Ti8ON4 (P-4m2) was studied in r2SCAN meta-GGA, where its cell volume (13 atoms) equals 149.6 Å³. type-I clathrate Ba4Au3Si20 was studied in r2SCAN meta-GGA, where its unit-cell volume equals 1143 Å³, its number of atoms in the cell equals 54 and its volume per atom equals 21.17 Å³. LaAu2GaSi (P4/nmm, No. 129) was studied in r2SCAN+D3(BJ), where its conventional cell volume (Z = 2) equals 198.3 Å³. Co5Ir (P4/mmm, No. 123) was studied in MACE-MPA-0 (machine-learned potential), where its unit-cell volume equals 69.90 Å³ and its number of formula units Z equals 1. Within DFT (PBEsol), Ba3Hf3Sb2P4 (P-1) is found to have a unit-cell volume (Z = 1) of 310.7 Å³ and a volume per atom of 25.89 Å³. Within PET-OMat-S (machine-learned potential), Nb2MoO6 (P4_2/mnm, No. 136) (remark: doubtful: it relaxed to a cell whose proportions differ from the given one's by over 8%) is found to have a volume of the conventional unit cell of 224.6 Å³ and a number of atoms in the cell of 18. YZn5 (P6/mmm, No. 191) was studied in r2SCAN meta-GGA, where its conventional cell volume equals 99.24 Å³ and its number of formula units Z equals 1. Fe2TiAl (Fm-3m) was studied in r2SCAN meta-GGA, where its cell volume V (16 atoms) equals 194.2 Å³ and its volume per atom equals 12.14 Å³. 2H-barium cobaltate (P6_3/mmc, No. 194) was studied in DFT (PBEsol), where its conventional cell volume (Z = 2) equals 128.9 Å³ and its volume per atom equals 12.89 Å³. Within rMS-RPBEl, Cu2Ag (I4/mmm, No. 139) is found to have a unit cell volume (Z = 2) of 80.56 Å³ and a volume per atom of 13.43 Å³. LiAg3 (Pm-3m) was studied in HSE06 hybrid DFT, where its unit cell volume equals 68.06 Å³, its number of formula units Z equals 1 and its volume per atom equals 17.01 Å³. CsK2InCl6 (R3) was studied in HSE06 hybrid DFT, where its volume of the unit cell (hexagonal axes, Z = 3) equals 1058 Å³.